Calculated properties

According to HSE06 with spin–orbit coupling, holes in the valence band of Rh2UO6 [P42/mnm, no. 136] has a maximum power factor per unit relaxation time (PF/τ) at 300 K of 21 ×10¹⁰ W/(m K² s), a maximum power factor per unit relaxation time (PF/τ) at 600 K of 36 ×10¹⁰ W/(m K² s) and a maximum power factor per unit relaxation time (PF/τ) at 900 K of 40 ×10¹⁰ W/(m K² s). According to HSE06 with spin–orbit coupling, electrons in Ru4Al3B2 [P4/mmm] has a maximum power factor per unit relaxation time (PF/τ) at 300 K of 0.10 ×10¹⁰ W/(m K² s) and a maximum power factor per unit relaxation time (PF/τ) at 600 K of 0.0054 ×10¹⁰ W/(m K² s).